Calculated properties

Within hybrid DFT (HSE06), CdZnTeS (space group Pmm2, #25) is found to have a net moment of 0.00 μB/formula unit.

Cs2TlUI8 (space group P-1, #2) was studied in r²SCAN+U, where its net moment equals 0.00 μB/formula unit.

Within HSE06+D3, Zn2P2S6 (space group C2/m) is found to have a net moment of 0.00 μB/formula unit.

VMoS2Se2 (space group P-6m2, #187) was studied in DFT-PBE, where its net moment equals 0.86 μB/formula unit.

Na2Cu5Si4O14 (space group P-1, #2) was studied in DFT (r2SCAN), where its net moment equals 0.00 μB/formula unit.

Cu6Be17Ga (space group R3m) was studied in DFT (r2SCAN), where its net moment equals 0.00 μB/formula unit.

CsFeF4 (space group Cmcm) was studied in DFT-PBE, where its net moment equals 0.00 μB/formula unit.

Within DFT (r2SCAN), LiNiSn (space group P63/mmc) is found to have a net moment of 0.00 μB/formula unit.

TlNpO3 (space group P4/mbm, #127) was studied in DFT (r2SCAN), where its net moment equals 2.0 μB/formula unit.

Within DFT-PBE, Mg2Mn2RuAu (space group P6222, #180) is found to have a net moment of 0.00 μB/formula unit.

Within r²SCAN+rVV10, Hf7O11N2 (space group P1, #1) is found to have a net moment of 0.00 μB/formula unit.

MgLa2CrO6 (space group R-3, #148) was studied in revTPSS (remark: another spin order may be lower), where its net moment equals 2.0 μB/formula unit.

Within DFT (r2SCAN), La3Mn3Al2C2 (space group P-4m2) (remark: another spin order may be lower) is found to have a net moment of 9.97 μB/formula unit.

SrIn3Sn (space group I4mm, #107) was studied in DFT-PBEsol, where its net moment equals 0.00 μB/formula unit.

KSrTiBr6 (space group Cc, #9) was studied in r²SCAN+U+rVV10, where its net moment equals 1.00 μB/formula unit.

Within r²SCAN+rVV10, LiBe2F5 (space group C2221) is found to have a net moment of 0.00 μB/formula unit.

Within DFT (r2SCAN), YZnF6 (space group Fm-3m, #225) is found to have a net moment of 1.00 μB/formula unit.

Within DFT (r2SCAN), Th5BS4 (space group I4/m, #87) is found to have a net moment of 0.00 μB/formula unit.

Within DFT-PBEsol, Y2Fe2Ga (space group Immm, #71) (remark: another spin order may be lower) is found to have a net moment of 1.85 μB/formula unit.

Cu3In2Sb4 (space group I4/mcm, #140) was studied in r²SCAN+rVV10, where its net moment equals 0.00 μB/formula unit.

Within DFT (r2SCAN), pyroxene CaCoGe2O6 is found to have a net moment of 0.00 μB/formula unit.

Within DFT (r2SCAN), RaSrNi2Si2 (space group Pmc21, #26) is found to have a net moment of 0.00 μB/formula unit.

Within hybrid DFT (HSE06), CdMn2ZrO6 (space group R3, #146) (remark: another spin order may be lower) is found to have a net moment of 8.0 μB/formula unit.

Within DFT (r2SCAN), Sn4SbTe2 (space group R-3m, #166) is found to have a net moment of 0.00 μB/formula unit.

Within r²SCAN+U, CaYNbVO6 (space group Pc, #7) is found to have a net moment of 0.00 μB/formula unit.

Within PBE+U, MgCoO2 (space group Pmn21, #31) (remark: another spin order may be lower) is found to have a net moment of 3.0 μB/formula unit.

Within hybrid DFT (HSE06), Cs2KGdH6 (space group Fm-3m, #225) (remark: the magnetic order is undecided) is found to have a net moment of 7.0 μB/formula unit.

CoF3 (space group Immm, #71) was studied in r²SCAN+U, where its net moment equals 0.00 μB/formula unit.

CsRuSb (space group P4/nmm, #129) was studied in DFT-PBE, where its net moment equals 0.00 μB/formula unit.

CsNiGaF6 (space group P312, #149) was studied in r²SCAN+U, where its net moment equals 2.00 μB/formula unit.

LiMgInO3 (space group Imm2, #44) was studied in hybrid DFT (HSE06), where its net moment equals 0.00 μB/formula unit.

MnFePtNi (space group Pmmm, #47) was studied in DFT (LDA), where its net moment equals 0.00 μB/formula unit.